According to r²SCAN, W2FePd [P4/mmm] has a unit cell volume (Z = 1) of 57.12 Å³.
At the r²SCAN level, AgAl2 [P3m1] shows a volume of the unit cell of 196.3 Å³ and a number of formula units Z of 4.
According to r²SCAN, NiAuGa4 [P4/mmm] has a unit cell volume of 100.2 Å³ and a number of formula units Z of 1.
At the r²SCAN level, YAgTe2 [P-421m] shows a conventional cell volume (8 atoms) of 239.4 Å³ and a volume per atom of 29.93 Å³.
According to r²SCAN, Na7Nb2O9 [P-1] has a conventional cell volume (36 atoms) of 439.2 Å³.
According to r²SCAN, ullmannite-type NiSbSe has a cell volume V (Z = 4) of 227.5 Å³.
According to rSCAN, L12 HfRh3 has a conventional cell volume (4 atoms) of 59.77 Å³.
According to r²SCAN, CaAu3BiF2 [P4mm] has a volume of the unit cell of 260.8 Å³ and a number of atoms in the cell of 14.